DFT results

Ti3Co2Cu in P-3m1, #164, (11-20) slab, 8.4 Å thin film; PBEsol; specific surface energy: 1.97 J/m²
NiZr4(PO4)6 in Pc, #7; r2SCAN+U; energy separation between the spin-up and spin-down valence band maxima: 0.00 eV; E_CBM(opposite spin) − E_CBM: 1.69 eV
Nb4CN3 in Cmm2, #35; r²SCAN; ΔH_f: -1.09 eV/atom
NbMo3Al4 in Pm, #6; HSE12+SOC; density of states N(E) averaged over approximately E_F ± 0.2 eV: 0.291 states/eV per atom
P63/mmc Ti(0001) on F-43m ZnTe(110); r2SCAN+rVV10 (remark: this method failed a lab check: work of separation); work of separation (WoS): 2.23 J/m²
cadmium selenide (0001)/hafnium interface; r2SCAN with HSE06 band edges (remark: this method failed a lab check: a barrier's change between two contacts on one III–V crystal; this method failed a lab check: a barrier's change between two nitrides or other such compounds on Si or Ge); barrier height Φ_Bn: -0.23 eV; barrier height Φ_Bp: 1.65 eV
La4Sn2Sb in I-42d, #122; r²SCAN; shear modulus G: 27.2 GPa; elastic modulus (E): 69.3 GPa; ν: 0.28; density: 6.44 g/cc; bulk modulus −V(∂P/∂V): 51.4 GPa; universal anisotropy index (5G_V/G_R + K_V/K_R − 6): 0.21
potassium magnesium fluoride (110) on zinc cyanamide (110); r2SCAN+rVV10 with HSE06 band edges; valence band offset of KMgF3 with respect to ZnCN2: -3.90 eV; conduction band offset of KMgF3 with respect to ZnCN2: 0.98 eV
NaMn(SeO4)2 in C2/m, #12; r²SCAN; energy above the hull (EAH): 54 meV atom⁻¹; cohesive energy of the solid: 3.86 eV/atom; density: 3.83 g/cc
CrFe2Ir in I-4m2, #119; r²SCAN; ε_2 at 0.5 eV excluding the intraband (Drude) term: 48; ε_2 at 0.75 eV excluding the intraband (Drude) term: 44; ε_2 at 1 eV excluding the intraband (Drude) term: 35; ε_2 at 1.25 eV excluding the intraband (Drude) term: 32; ε_2 at 1.5 eV excluding the intraband (Drude) term: 37; ε_2 at 2 eV excluding the intraband (Drude) term: 35
NiPd3Si8 in Pm-3m; r2SCAN+rVV10 (remark: doubtful: it includes the strain energy of another functional's geometry); enthalpy of mixing ΔH_mix from the Fm-3m end members NiSi2 and PdSi2: 9.826 meV atom⁻¹
InGaN2 in Pmc21; r2SCAN + spin-orbit coupling (remark: The undoped crystal's own electrons and holes change the coefficient by 10 μV/K or more up to 10¹⁸ per cm³ at 900 K, and the second set's often at heavier doping and lower temperature too. Those values hang on the gap, and on giving electrons and holes the same relaxation time. r2SCAN usually makes a gap too narrow. HSE06 gives these bands a gap of 1.60 eV); intrinsic Seebeck coefficient at 600 K: -582 μV K⁻¹; intrinsic Seebeck coefficient at 900 K: -388 μV K⁻¹